DFT results

r2SCAN run on SrLa2Ir [R3m] finished: ηQ(Sr) = 0.00
r2SCAN+U run on cubic LaCu₃O₄ [Pm3̄n] finished: ηQ(O) = 0.00, magnitude of e²qQ/h at the O site = 5.02 MHz, position of the highest-frequency peak in the oxygen NQR spectrum = 1.51 MHz
r2SCAN+rVV10 run on rhombohedral Ba₂AuGa [R3m] finished: ηQ(Ga) = 0.00
r2SCAN run on trigonal TiCrGeC [P3̄m1] finished: ηQ(Ge) = 0.00, magnitude of e²qQ/h at the Ge site = 93.7 MHz, position of the highest-frequency peak in the germanium NQR spectrum = 15.6 MHz